SnRu2Sm2(11-1) surface (C2/c, monoclinic)
functional: r2SCAN
non-dissociative N2 adsorption energy with the r2SCAN functional: -1.77 eV

Ra3Ga5 (P63/mmc), (0001) surface
functional: r2SCAN
non-dissociative N2 adsorption energy with the r2SCAN functional: -0.52 eV